{"formula": "K₂AuP", "sg": "#63", "case": "antisite Au on the K sublattice (Au_{K}), defect formation energy minimized over growth conditions", "xc": "r²SCAN+rVV10 with HSE06 band edges", "defect formation energy at mid-gap [eV]": 0.91}
{"formula": "Na₃Tm₂InSe₆", "sg": "#12", "case": "Tm vacancy (V_{Tm}), defect formation energy minimized over growth conditions", "xc": "r²SCAN+rVV10 with HSE06 band edges", "remark": "further charges may be stable", "defect formation energy at mid-gap [eV]": 1.87}
{"formula": "Cu₂ScInO₄", "sg": "#164", "case": "N dopant on an O site (N_{O}), 2d (1/3, 2/3, z) with z = 0.41, growth limit where the defect's ΔHf is lowest", "xc": "r²SCAN with HSE06 band edges", "remark": "further charges may be stable", "defect formation energy at mid-gap [eV]": 3.33}
{"formula": "CaAl2Si2-type BaMg₂As₂", "sg": "#164", "case": "C dopant on an As site (C_{As}), defect formation energy minimized over growth conditions", "xc": "r²SCAN+rVV10 with HSE06 band edges", "defect formation energy at mid-gap [eV]": 2.36}
{"formula": "CdSb-type ZnAs", "case": "Si dopant on an As site (Si_{As}), defect formation energy minimized over growth conditions", "xc": "r²SCAN with HSE06 band edges", "defect formation energy at mid-gap [eV]": 0.98}
{"formula": "Bi₄V₂O₁₁", "sg": "#8", "case": "O vacancy (Vac_{O}), 2a site at x = 0.92, y = 0, z = 0.75, growth conditions giving the lowest defect formation energy", "xc": "r²SCAN with HSE06 band edges", "remark": "further charges may be stable; The perfect crystal gains by a distortion that a defect or a carrier set off in another calculation, so it is probably unstable at 0 K, and these numbers are for the undistorted form", "defect formation energy at mid-gap [eV]": -0.75}
{"formula": "Ca4Si2O7F2", "sg": "P21/c", "case": "Dy on Ca's site, site 4e at 0.03 0.08 0.32, in the growth that favours it most", "xc": "r²SCAN with HSE06 band edges", "defect formation energy at mid-gap [eV]": -1.07}
{"formula": "Cd₂SnSiAs₄", "sg": "#82", "case": "In dopant on a Cd site (In_{Cd}), 2a site at x = 0, y = 0, z = 0, growth conditions giving the lowest defect formation energy", "xc": "r²SCAN+rVV10 with HSE06 band edges", "defect formation energy at mid-gap [eV]": -0.02}
{"formula": "SrMg2As2", "sg": "P-3m1", "case": "As vacancy, in the growth that favours it most", "xc": "r²SCAN+rVV10 with HSE06 band edges", "remark": "further charges may be stable", "defect formation energy at mid-gap [eV]": 1.14}
{"formula": "zinc-blende ZnS", "sg": "F-43m", "case": "Zn on S's site, in the growth that favours it most", "xc": "r²SCAN with HSE06 band edges", "defect formation energy at mid-gap [eV]": 2.85}
{"formula": "Y₃Ga₅O₁₂", "sg": "#230", "case": "Cl dopant on an O site (Cl_{O}), defect formation energy minimized over growth conditions", "xc": "r²SCAN with HSE06 band edges", "defect formation energy at mid-gap [eV]": 1.33}
{"formula": "CaLaAgTe₃", "sg": "#11", "case": "Mg dopant on a La site (Mg_{La}), defect formation energy minimized over growth conditions", "xc": "r²SCAN+rVV10 with HSE06 band edges", "defect formation energy at mid-gap [eV]": 0.95}
{"formula": "Cu₂ScGaO₄", "sg": "#164", "case": "O vacancy (V_{O}), 2d (1/3, 2/3, z) with z = 0.42, growth limit where the defect's ΔHf is lowest", "xc": "r²SCAN with HSE06 band edges", "remark": "further charges may be stable", "defect formation energy at mid-gap [eV]": 3.28}
{"formula": "KGeO(PO₄)", "sg": "#33", "case": "O vacancy (V_{O}), 4a site at x = 0.23, y = 0.55, z = 0.69, growth conditions giving the lowest defect formation energy", "xc": "r²SCAN with HSE06 band edges", "defect formation energy at mid-gap [eV]": 1.23}
{"formula": "Mg₃Te₂Se", "sg": "#9", "case": "Se interstitial (Seᵢ), defect formation energy minimized over growth conditions", "xc": "r²SCAN+rVV10 with HSE06 band edges", "defect formation energy at mid-gap [eV]": 2.00}
{"formula": "K₄BeP₂", "sg": "#166", "case": "Eu dopant on a K site (Eu_{K}), 6c site (0, 0, 0.21), most favorable growth conditions for this defect", "xc": "r²SCAN+rVV10 with HSE06 band edges", "remark": "further charges may be stable", "defect formation energy at mid-gap [eV]": 0.38}